Simulation summary

r²SCAN run on MgZr4O9 [C2/m] finished: u_rms(Mg) along a at 298 K = 0.080 Å, r.m.s. amplitude of vibration of magnesium parallel to the b axis at 298 K = 0.089 Å, r.m.s. amplitude of thermal vibration of Mg along the c-axis at T = 298 K = 0.073 Å, u_rms(Zr) along a at 298 K = 0.062 Å, r.m.s. amplitude of vibration of zirconium parallel to the b axis at 298 K = 0.057 Å, r.m.s. amplitude of thermal vibration of Zr along the c-axis at T = 298 K = 0.058 Å
r²SCAN run on KNaAl2O(AsO4)2 [Pnma] finished: u_rms(Al) along a at 298 K = 0.067 Å, r.m.s. amplitude of vibration of aluminum parallel to the b axis at 298 K = 0.065 Å, r.m.s. amplitude of thermal vibration of Al along the c-axis at T = 298 K = 0.092 Å, u_rms(As) along a at 298 K = 0.072 Å, r.m.s. amplitude of vibration of arsenic parallel to the b axis at 298 K = 0.073 Å, r.m.s. amplitude of thermal vibration of As along the c-axis at T = 298 K = 0.079 Å
r2SCAN+U run on Ni3CoF8 [C222] finished: u_rms(F) along a at 298 K = 0.107 Å, r.m.s. amplitude of vibration of fluorine parallel to the b axis at 298 K = 0.101 Å, r.m.s. amplitude of thermal vibration of F along the c-axis at T = 298 K = 0.103 Å
r²SCAN run on Sr6HoSc(BO3)6 [R-3] finished: r.m.s. amplitude of thermal vibration of B along the c-axis at T = 298 K = 0.076 Å, root mean square atomic displacement (B, ⊥ c, 298 K) = 0.079 Å, r.m.s. amplitude of thermal vibration of O along the c-axis at T = 298 K = 0.089 Å, root mean square atomic displacement (O, ⊥ c, 298 K) = 0.099 Å